## TiPdNiGa intermetallic in F$\bar{4}$3m
AM05 results
unit-cell volume: 216.2 Å³
number of atoms in the cell: 16

## Ba2Pt2H in Pmmn
r2SCAN meta-GGA results
unit cell volume (Z = 2): 269.4 Å³

## lanthanum gallium aluminum germanide (La$_{2}$GaAl$_{2}$Ge) in Amm2
MACE-MPA-0 (machine-learned potential) results
unit cell volume: 289.3 Å³
number of formula units Z: 2
volume per atom: 24.10 Å³

## Y2Cu2O2SeS in P4mm
r2SCAN meta-GGA results
unit cell volume: 126.2 Å³
number of formula units Z: 1
volume per atom: 15.77 Å³

## magnesium germanium nitride in P3m1
DFT (PBEsol) results
unit cell volume: 47.94 Å³
number of formula units Z: 1

## HfMn2 in P63/mmc
r2SCAN meta-GGA results
cell volume V: 190.1 Å³
number of atoms in the cell: 12

## TcH$_{3}$C$_{2}$O$_{2}$Cl$_{2}$ in P$\bar{1}$
r2SCAN+rVV10 results
unit cell volume: 267.4 Å³
number of formula units Z: 2
volume per atom: 13.37 Å³

## scandium aluminum nitride (ScAlN$_{2}$) in Pmm2
PET-OMat-S (machine-learned potential) results
unit cell volume: 121.1 Å³
number of formula units Z: 3
volume per atom: 10.09 Å³